Computed values

Crystal, Symmetry, System, Method, Calculated energy gap [eV], observed
Ca₂Mg₃Pd₂, "C2/m, No. 12", +2% (001) biaxial strain, mBEEF, 0.00, -
CaYO(BO₃), "Pnma, No. 62", -, DD-r2SCANH with spin-orbit coupling, 7.69, -
BeCu₂SnSeS₃, "P1, No. 1", pressurized to 5 GPa, MS2, 0.94, -
Be₃In₂Si₆O₁₈, "P6/mcc, No. 192", -, r²SCAN, 4.72, -
BaPt(BO₃)₂, "R-3, No. 148", -, r²SCAN, 2.61, -
Fe₂InSi, "P4/mmm, No. 123", (110)-layered antiferromagnetic order, GGA-PBEsol, 0.00, -
trirutile ZnTa₂O₆, -, -, DD-r2SCANH with spin-orbit coupling, 5.11, ZnTa2O6 (Pbcn): band gap 4.36 eV
RbTlSiSe₃, "P1, No. 1", -, DFT-LDA, 1.67, -
Pt₂Te₃, "R-3m, No. 166", -, HSE, 0.00, -
SnGe4Si, Imm2, -, GW (G0W0@r2SCAN), 0.67, -
C₆H₆Au₂N₄Sn, "C2/c, No. 15", -, r2SCAN+rVV10, 2.21, -
Tl₃CaNi₂F₉, "P-3m1, No. 164", -, r2SCAN+U, 4.30, -